Crystal & Space group & System & Theory & Result \\
\hline
Ca3SnN & Pm-3m & - & r2SCAN & intraband plasma frequency 3.05 eV; root-mean-square Fermi velocity 3.72 ×10⁵ m/s; ρ_0 × λ 21.3 ×10⁻¹⁶ Ω m²; degree of transport spin polarisation -26 % \\
GeSbSe & Pnna & temperature: 600, bands: hse06, carriers: electrons, doping: 19 & r2SCAN's bands fitted to HSE06's (with spin-orbit coupling) & bandgap of the input band structure (HSE06 with SOC) 1.66 eV \\
CaAgSn2Se4 & P2/m & - & r2SCAN+rVV10 & CIE 1976 lightness 64; CIELAB a* 2; b* coordinate in CIELAB colour space -5; C*_ab 5 \\
NaBiHf2O6 & R3 & - & HSE03+SOC & V/N 13.5 Å³/atom \\